Computed values

Crystal; Symmetry; Theory; Result
C11H12Cl3N2O2PS; P-1; r2SCAN+rVV10; "distance between the nearest carbon and sulfur atoms 1.73 Å; distance between the nearest carbon and chlorine atoms 1.77 Å"
Tl2TbErSe4; P2/m; r2SCAN+rVV10; "distance between the nearest erbium and selenium atoms 2.84 Å; distance between the nearest terbium and selenium atoms 2.87 Å; distance between the nearest thallium and selenium atoms 3.27 Å"
PbCrO₃; Pm-3m, cubic; r2SCAN+U; "distance between the nearest chromium and oxygen atoms 1.93 Å; distance between the nearest lead and oxygen atoms 2.73 Å"
KCaBe2(BO3)2F; P-31c; r2SCAN meta-GGA; "distance between the nearest boron and oxygen atoms 1.38 Å; distance between the nearest beryllium and oxygen atoms 1.60 Å; distance between the nearest beryllium and fluorine atoms 1.70 Å; distance between the nearest calcium and oxygen atoms 2.38 Å; distance between the nearest potassium and fluorine atoms 2.72 Å"